tetragonal Ca2Ag2Zn (space group No. 127)
functional: DFT-r2SCAN
unit-cell volume (Z = 2): 240.6 Å³

orthorhombic Pd2Pt2P (space group No. 37)
functional: DFT-r2SCAN
unit cell volume (20 atoms): 296.2 Å³

cubic PtCu2Al (space group No. 216)
functional: MACE-MPA-0 (machine-learned potential)
volume of the conventional unit cell (16 atoms): 213.9 Å³

hexagonal Cu2NiTe3 (space group No. 187)
functional: DFT-PBE
volume of the conventional unit cell: 297.8 Å³
number of formula units Z: 2
volume per atom: 24.82 Å³